Computed values

We ran r²SCAN on ZnIn7 (Fm-3m) and found that its intraband plasma frequency is 9.42 eV, its r.m.s. Fermi speed is 15.3 ×10⁵ m/s and its product of resistivity and mean free path is 8.76 ×10⁻¹⁶ Ω m².

We ran r²SCAN on Zr3ZnAl3 (C2/m) and found that its intraband plasma frequency is 4.17 eV, its r.m.s. Fermi speed is 4.86 ×10⁵ m/s, its product of resistivity and mean free path is 14.1 ×10⁻¹⁶ Ω m², its min. plasma freq. is 2.43 eV, its largest intraband plasma frequency is 5.92 eV and its ρλ product along the best axis is 7.19 ×10⁻¹⁶ Ω m².

We ran r²SCAN on Mg2RhAg2 (Cmmm) and found that its intraband plasma frequency is 5.88 eV, its r.m.s. Fermi speed is 9.42 ×10⁵ m/s, its product of resistivity and mean free path is 14.0 ×10⁻¹⁶ Ω m², its min. plasma freq. is 5.63 eV, its largest intraband plasma frequency is 6.23 eV and its ρλ product along the best axis is 13.8 ×10⁻¹⁶ Ω m².

When MgAg2Ga8 (C2/m) is calculated with r²SCAN, the intraband plasma frequency is 5.31 eV, the r.m.s. Fermi speed is 8.24 ×10⁵ m/s, the product of resistivity and mean free path is 15.5 ×10⁻¹⁶ Ω m², the min. plasma freq. is 4.52 eV, the largest intraband plasma frequency is 6.21 eV and the ρλ product along the best axis is 11.9 ×10⁻¹⁶ Ω m².

When YMg2AgAu4 (R-3m) is calculated with r²SCAN, the intraband plasma frequency is 5.39 eV, the r.m.s. Fermi speed is 7.47 ×10⁵ m/s, the product of resistivity and mean free path is 13.6 ×10⁻¹⁶ Ω m², the min. plasma freq. is 4.41 eV, the largest intraband plasma frequency is 5.82 eV and the ρλ product along the best axis is 12.0 ×10⁻¹⁶ Ω m².

When beta-lanthanum metal is calculated with r²SCAN, the intraband plasma frequency is 5.39 eV, the r.m.s. Fermi speed is 4.52 ×10⁵ m/s and the product of resistivity and mean free path is 8.12 ×10⁻¹⁶ Ω m².

We ran r²SCAN on Ba2InSnO6 (Fm-3m) and found that its intraband plasma frequency is 1.79 eV, its r.m.s. Fermi speed is 1.72 ×10⁵ m/s, its product of resistivity and mean free path is 27.9 ×10⁻¹⁶ Ω m² and its spin polarisation of the current is -100 %.

We ran r²SCAN on La6Co2Au (Immm) and found that its intraband plasma frequency is 1.90 eV, its r.m.s. Fermi speed is 2.12 ×10⁵ m/s, its product of resistivity and mean free path is 31.9 ×10⁻¹⁶ Ω m², its min. plasma freq. is 1.87 eV, its largest intraband plasma frequency is 1.93 eV and its ρλ product along the best axis is 30.8 ×10⁻¹⁶ Ω m².